[the study of adsorption in HSE06 (starting from r²SCAN's structures)] (010)-oriented Sc2SiAs surface [Cmcm, #63]: oxygen adsorption energy calculated with the HSE06 hybrid functional = 0.32 eV